| compound | space group | system | method | thermopower at 600 K for electron doping of 10²¹ cm⁻³ in the DOS scattering model [μV/K] | Seebeck coefficient at 600 K and a hole concentration of 10²¹ cm⁻³ with a scattering rate proportional to the density of states [μV/K] |
|---|---|---|---|---|---|
| orpiment (arsenic trisulfide) | P2_1/c, No. 14 | temperature: 600, bands: hse06, doping: 21 | Boltzmann transport with scattering in proportion to the density of states (r2SCAN's bands fitted to HSE06's, with spin-orbit coupling) | -122 | 36 |